Calculated properties

r2SCAN gives Ag2SnTe2S (Cc) a net magnetization of 0.0 Bohr magnetons per atom.
r2SCAN gives V6Mn5Fe intermetallic (Immm, No. 71) a net magnetization of 0.2 Bohr magnetons per atom.